Calculated properties

When PdZn3 [Cmcm, no. 63] is calculated with PET-OMat-S (machine-learned potential), the cell volume (Z = 4) is 234.2 Å³.
We ran PET-OMat-S (machine-learned potential) on BaFe2P2 [I4/mmm, no. 139] and found that its cell volume (Z = 2) is 181.0 Å³ and its volume per atom is 18.10 Å³.
When CsCl-type PdCa [Pm-3m, no. 221] is calculated with PET-OMAD-S (machine-learned potential), the cell volume (Z = 1) is 41.68 Å³.
We ran r2SCAN+U on CaGaTi(PO4)3 [R3c, no. 161] and found that its cell volume (hexagonal axes) is 1360 Å³, its number of formula units Z is 6 and its volume per atom is 12.59 Å³.
When CaCu2SiSe4 [I-42m, no. 121] is calculated with BEEF-vdW, the cell volume (16 atoms) is 388.6 Å³.
When DyCuGe [P6_3mc, no. 186] is calculated with BEEF-vdW, the cell volume (6 atoms) is 115.2 Å³.
We ran r²SCAN on Ta7W [Cmmm, no. 65] and found that its cell volume is 284.8 Å³ and its number of atoms in the cell is 16.
We ran r2SCAN+rVV10 on Sn2TaF9 [P213] and found that its cell volume is 847.2 Å³ and its number of formula units Z is 4.
When CaO [Pm-3m] is calculated with rigid-ion Morse (force field), the cell volume (2 atoms) is 23.92 Å³.
We ran r²SCAN on LiMoTeS [F-43m, no. 216] and found that its cell volume is 1192 Å³ and its number of atoms in the cell is 64.
When CaC2-type LuC2 is calculated with PBE+D3, the cell volume is 75.06 Å³ and the number of atoms in the cell is 6.
We ran r2SCAN+rVV10 on CuAuGeSe3 [P-4, no. 81] and found that its cell volume is 1617 Å³ and its number of formula units Z is 12.